Calculated properties

| crystal | symmetry | method | result |
|---|---|---|---|
| Hf₂Pd₂Ge | P4/mbm, No. 127 | DFT (r2SCAN) | closest Hf–Pd contact distance 2.66 Å; closest Pd–Ge contact distance 2.82 Å |
| K4Pa3SnO12 | Im-3m | DFT (r2SCAN) | closest Sn–O contact distance 2.11 Å; closest Pa–O contact distance 2.15 Å; closest K–O contact distance 3.03 Å |
| La₁₀Ga₃As₃ | P6̄2m, No. 189 | DFT (r2SCAN) | closest La–As contact distance 3.05 Å; closest La–Ga contact distance 3.11 Å; shortest La–La bond length 3.17 Å |
| VW | P4/nmm, No. 129 | DFT (r2SCAN) | shortest V–V bond length 2.63 Å; closest V–W contact distance 2.66 Å |
| ordered W₀.₅Mo₀.₅S₂ | Amm2, No. 38 | r2SCAN+rVV10 | closest W–S contact distance 2.40 Å; closest Mo–S contact distance 2.41 Å |
| VOF | Ama2 | r2SCAN+U | closest V–O contact distance 1.87 Å; closest V–F contact distance 2.06 Å |
| NaPuGe₂Br₈ | P2/m, No. 10 | r2SCAN+rVV10 | closest Ge–Br contact distance 2.69 Å; closest Pu–Br contact distance 2.86 Å; closest Na–Br contact distance 2.88 Å |
| Yb₂InGe₂ | P4/mbm, No. 127 | DFT (r2SCAN) | shortest Ge–Ge bond length 2.50 Å; closest In–Ge contact distance 2.89 Å; closest Yb–Ge contact distance 2.99 Å |